DFT results

[PBEsol] NaHSeO4 (space group I-4): cell volume = 167.2 Å³, number of atoms in the cell = 14
[r²SCAN] copper aluminate spinel (remark: doubtful: the cell's symmetry or starting geometry may have kept it from a lower structure): cell volume = 525.9 Å³, number of formula units Z = 8, volume per atom = 9.391 Å³
[MACE-MPA-0 (machine-learned potential)] BiGa2AlN4 (space group C2): cell volume (Z = 2) = 213.3 Å³
[r²SCAN] LaY2Cu3O6 (space group C2/m): cell volume (Z = 2) = 388.7 Å³, volume per atom = 16.20 Å³
[PBE] Ba3BAsO3 (space group P63/mmc): cell volume = 374.5 Å³, number of formula units Z = 2, volume per atom = 23.40 Å³
[r²SCAN] La2NbCo3Be12 (space group P6/mmm): cell volume = 211.0 Å³, number of formula units Z = 1
[GFN1-xTB (tight binding)] fluorite-type cobalt disilicide: cell volume = 164.1 Å³, number of formula units Z = 4
[rVV10] SrYIr4 (space group F-43m): cell volume (Z = 4) = 463.7 Å³
[OFR2] ZrCu3S4 (space group P-43m): cell volume (Z = 1) = 165.3 Å³
[PET-OMAD-S (machine-learned potential)] Ti2OsRu3Si2 (space group Pn-3m): cell volume = 210.3 Å³, number of atoms in the cell = 16, volume per atom = 13.14 Å³
[r2SCAN+rVV10] HgSnS (space group P21/m): cell volume = 164.9 Å³, number of formula units Z = 2
[PET-OMAD-S (machine-learned potential)] AlNb2C (space group Cm): cell volume (8 atoms) = 114.7 Å³
[r²SCAN] VMoPt2 (space group Cmmm): cell volume (8 atoms) = 118.0 Å³, volume per atom = 14.75 Å³
[PET-OMat-S (machine-learned potential)] K6AsBi (space group P-6m2): cell volume (Z = 1) = 343.0 Å³, volume per atom = 42.87 Å³
[PET-OMat-S (machine-learned potential)] Ni5Si (space group Cmmm): cell volume = 128.5 Å³, number of atoms in the cell = 12
[rVV10] vanadium disulfide (space group R-3m): cell volume (hexagonal axes) = 162.4 Å³, number of atoms in the cell = 9, volume per atom = 18.04 Å³
[r²SCAN] BaZnW2Te6 (space group P-1): cell volume (20 atoms) = 641.0 Å³, volume per atom = 32.05 Å³
[HSE06+D3(BJ)] AsSe2S3F (space group P1) (remark: doubtful: it relaxed to a cell whose proportions differ from the given one's by over 8%): cell volume = 165.1 Å³, number of atoms in the cell = 7
[r²SCAN] Nb3Ir4Ga (space group P4/mmm): cell volume (Z = 1) = 122.6 Å³
[MACE-MPA-0 (machine-learned potential)] DyWB4 (space group Pbam): cell volume (Z = 4) = 252.7 Å³
[HSE06] Li2CdSiSe4 (space group I-4): cell volume (16 atoms) = 389.4 Å³
[PBE] tetragonal barium gadolinium tantalate: cell volume = 312.8 Å³, number of formula units Z = 2
[r²SCAN] ScAlN2 (space group R-3m): cell volume (hexagonal axes, 24 atoms) = 236.4 Å³
[HSE06] ScBi2S4Br (space group C2/m): cell volume = 411.3 Å³, number of formula units Z = 2